Calculated properties

Ca4Mg3Cu2 (C2/m); r2SCAN meta-GGA; mean Bader basin volume V_Bader of Ca 20.0 Å^3; mean Bader basin volume V_Bader of Mg 34.7 Å^3; mean Bader basin volume V_Bader of Cu 34.5 Å^3
BiAlSeCl4 (I-4), (103) surface; r2SCAN+rVV10; surface energy 0.21 J/m²
Tl3Ga5C6 (Pm, monoclinic); r2SCAN meta-GGA; computed electronic band gap 0.00 eV
TiIr5 (Cmmm, orthorhombic), 193Ir Mössbauer spectrum; r2SCAN meta-GGA; average isomer shift relative to Ir metal 0.46 mm/s
amorphous 68.4HfO2-31.6Al2O3 (mol%); r2SCAN+rVV10 (remark: a learned potential made the glass; this method failed its lab check; its conductivities tend to be low); thermal conductivity (Allen-Feldman, 300 K) 0.906 W/mK; thermal diffusivity κ/(ρc) at 300 K 0.355 mm²/s
ordered GaP0.125As0.5Sb0.375 (R3m, rhombohedral), neutral P_Sb (site 1 of 3), 48-atom cell, from the pure elements; PET-OMat-S+D3(BJ) (machine-learned potential); defect formation enthalpy ΔH_f -0.74 eV
V4Ga2N (I41/amd, tetragonal); r2SCAN meta-GGA; V 3d projected DOS at the Fermi level (states/eV per V atom) 0.67; Ga 4s projected DOS at the Fermi level (states/eV per Ga atom) 0.018; Ga 4p projected DOS at the Fermi level (states/eV per Ga atom) 0.11; N 2p projected DOS at the Fermi level (states/eV per N atom) 0.058
Sr3CdPtO6 (R-3c, rhombohedral); r2SCAN meta-GGA; one-dimensional rms displacement of Sr atoms at 0 K 0.039 angstrom; one-dimensional rms displacement of Cd atoms at 0 K 0.037 angstrom; one-dimensional rms displacement of Pt atoms at 0 K 0.025 angstrom; one-dimensional rms displacement of O atoms at 0 K 0.057 angstrom
Ba2ZnN2 (I4/mmm, tetragonal), holes; r2SCAN + spin-orbit coupling (remark: The undoped crystal's own electrons and holes change the coefficient by 10 μV/K or more up to 10¹⁸ per cm³ at 600 K and up to 10¹⁹ at 900 K, and the second set's often at heavier doping and lower temperature too. Those values, of which some even have their sign reversed, hang on the gap, and on giving electrons and holes the same relaxation time. r2SCAN usually makes a gap too narrow. HSE06 gives these bands a gap of 1.21 eV); maximum power factor divided by relaxation time at 300 K with a Seebeck coefficient magnitude of at least 100 μV/K 23 ×10¹⁰ W/(m K² s)
CdSb2S4 (C2/m, monoclinic); r2SCAN+rVV10; mean Bader basin volume V_Bader of Cd 16.4 Å^3; mean Bader basin volume V_Bader of Sb 23.8 Å^3; mean Bader basin volume V_Bader of S 28.3 Å^3
ordered Rb2Ge0.5Si0.5Te3 (P1, triclinic); r2SCAN+rVV10; mean atoms-in-molecules (AIM) charge on Rb 0.80 e; mean atoms-in-molecules (AIM) charge on Ge 0.47 e; mean atoms-in-molecules (AIM) charge on Si 0.94 e; mean atoms-in-molecules (AIM) charge on Te -0.77 e
V3GaB8 (P-6m2, hexagonal); r2SCAN meta-GGA; crystallographic density D_x 5.02 g/cm3; cohesive energy (E_coh) 6.03 eV/atom; DOS at E_F 0.332 per eV per atom
GdCr4Al8 (I4/mmm); r2SCAN meta-GGA; Al 3p electron count per atom (filled states) 2.2; E_F-referenced center of mass of the occupied Al 3p partial DOS -3.63 eV
KGaCr2O8(1 0 0) surface (C2/m, monoclinic), O termination above O and Cr, from the bulk band edges; r2SCAN meta-GGA; surface ionization energy 8.78 eV
InCrSbO6 (P42nm, tetragonal); r2SCAN+U; magnitude of the Cr quadrupole coupling constant 33.7 MHz; Cr NQR frequency ν_NQR (highest line) 17.1 MHz; electric field gradient V_zz at Sb 4.91 ×10²¹ V/m²; asymmetry parameter of the electric field gradient at Sb 0.20; magnitude of the Sb quadrupole coupling constant 64.4 MHz; Sb NQR frequency ν_NQR (highest line) 19.2 MHz
Ba3Nb4O12 (Im-3m); r2SCAN meta-GGA; Im ε_inter at ħω = 0.5 eV 5.6; Im ε_inter at ħω = 0.75 eV 1.5; Im ε_inter at ħω = 1 eV 0.44; Im ε_inter at ħω = 1.25 eV 0.18; Im ε_inter at ħω = 1.5 eV 0.09; Im ε_inter at ħω = 2 eV 0.03